Calculated properties

According to r2SCAN, Rh$_4$GaGe$_3$ (R3) has a reflectance (450 nm) of 53 %, a reflectance (550 nm) of 52 %, a reflectance (633 nm) of 49 % and a reflectance (650 nm) of 48 %.
At the r2SCAN level, Ge$_2$SbO$_6$ (C2/c) shows a reflectance (450 nm) of 13 %, a reflectance (550 nm) of 10 %, a reflectance (633 nm) of 7 % and a reflectance (650 nm) of 7 %.
According to r²SCAN+rVV10, Au$_2$PoS (Cm) has a reflectance (450 nm) of 48 %, a reflectance (550 nm) of 51 %, a reflectance (633 nm) of 51 % and a reflectance (650 nm) of 51 %.
At the r2SCAN level, Ca$_2$Pd$_3$PtGa$_4$ (P$\bar{4}$m2) shows a reflectance (450 nm) of 58 %, a reflectance (550 nm) of 72 %, a reflectance (633 nm) of 75 % and a reflectance (650 nm) of 75 %.
According to r2SCAN, La$_2$NiPdSi$_4$ (Amm2) has a reflectance (450 nm) of 45 %, a reflectance (550 nm) of 47 %, a reflectance (633 nm) of 51 % and a reflectance (650 nm) of 51 %.
At the r2SCAN level, PtCu5Au2 (I4/mmm) shows a reflectance (450 nm) of 55 %, a reflectance (550 nm) of 62 %, a reflectance (633 nm) of 67 % and a reflectance (650 nm) of 68 %.
According to r2SCAN, MgAuIn$_2$ (Cmcm) has a reflectance (450 nm) of 75 %, a reflectance (550 nm) of 74 %, a reflectance (633 nm) of 71 % and a reflectance (650 nm) of 70 %.
According to r2SCAN, YPtSi (Pnma) has a reflectance (450 nm) of 40 %, a reflectance (550 nm) of 43 %, a reflectance (633 nm) of 44 % and a reflectance (650 nm) of 44 %.
At the r2SCAN level, Pd$_7$Ge$_2$Sb (I4/mmm) shows a reflectance (450 nm) of 51 %, a reflectance (550 nm) of 59 %, a reflectance (633 nm) of 56 % and a reflectance (650 nm) of 56 %.
According to r2SCAN, CaGe (Cmcm) has a reflectance (450 nm) of 48 %, a reflectance (550 nm) of 43 %, a reflectance (633 nm) of 40 % and a reflectance (650 nm) of 39 %.
According to r2SCAN, SrAuGa$_2$Al (Imm2) has a reflectance (450 nm) of 52 %, a reflectance (550 nm) of 60 %, a reflectance (633 nm) of 59 % and a reflectance (650 nm) of 59 %.
According to r2SCAN, Zr$_5$Sn$_3$B (P6$_3$/mcm) has a reflectance (450 nm) of 48 %, a reflectance (550 nm) of 53 %, a reflectance (633 nm) of 49 % and a reflectance (650 nm) of 48 %.